Computed values

Formula & Symmetry & Theory & Result \\
\hline
CuPt-ordered In2AsSb & R3m & PET-MAD-S 1.6 (machine-learned potential) & unit cell volume (hexagonal axes) 379.0 Å³; number of formula units Z 3 \\
orthorhombic NiCu$_3$Al$_2$ & Cmmm, orthorhombic & HSE06 & conventional cell volume 148.6 Å³; number of formula units Z 2 \\